DFT results

With r2SCAN meta-GGA, we obtain for HfZrO4 (P-1) an average linear thermal expansion coefficient at 300 K of 5.9 ppm/K, a mean α_L (300–1000 K) of 7.1 ppm/K, an α_L (full QHA, 300 K) of 6.0 ppm/K, a mode-averaged Grüneisen parameter ⟨γ⟩ at T = 300 K of 1.28, an isochoric temperature derivative of pressure at 300 K of 3.4 MPa/K and a zero-point lattice expansion ΔV/V of 0.61 % of volume.

Calculations on BaLaAlO4 (P212121) with r2SCAN meta-GGA yield an average linear thermal expansion coefficient at 300 K of 10.7 ppm/K, a mean α_L (300–1000 K) of 11.8 ppm/K, an α_L (full QHA, 300 K) of 11.4 ppm/K, a mode-averaged Grüneisen parameter ⟨γ⟩ at T = 300 K of 1.61, an isochoric temperature derivative of pressure at 300 K of 3.5 MPa/K and a zero-point lattice expansion ΔV/V of 0.63 % of volume.

With r2SCAN meta-GGA, we obtain for ordered Sn0.25Ge0.75 (#115) an average linear thermal expansion coefficient at 300 K of 6.8 ppm/K, a mean α_L (300–1000 K) of 7.4 ppm/K, an α_L (full QHA, 300 K) of 7.0 ppm/K, a thermal expansivity due to electrons of 0.1 ppm/K, a mode-averaged Grüneisen parameter ⟨γ⟩ at T = 300 K of 0.81 and an isochoric temperature derivative of pressure at 300 K of 1.2 MPa/K.

Calculations on In7GaP8 (F-43m) with r²SCAN+rVV10 yield an average linear thermal expansion coefficient at 300 K of 4.6 ppm/K, a mean α_L (300–1000 K) of 5.3 ppm/K, an α_L (full QHA, 300 K) of 4.7 ppm/K, a mode-averaged Grüneisen parameter ⟨γ⟩ at T = 300 K of 0.66, an isochoric temperature derivative of pressure at 300 K of 0.99 MPa/K and a zero-point lattice expansion ΔV/V of 0.40 % of volume.

Calculations on TaN (P-62m) with r2SCAN meta-GGA yield an average linear thermal expansion coefficient at 300 K of 4.1 ppm/K, a mean α_L (300–1000 K) of 5.2 ppm/K, an α_L (full QHA, 300 K) of 4.2 ppm/K, a mode-averaged Grüneisen parameter ⟨γ⟩ at T = 300 K of 1.49, an isochoric temperature derivative of pressure at 300 K of 3.9 MPa/K and a zero-point lattice expansion ΔV/V of 0.51 % of volume. Experiment gives it a linear thermal expansion coefficient of 3.2 10⁻⁶/K (ε, hexagonal).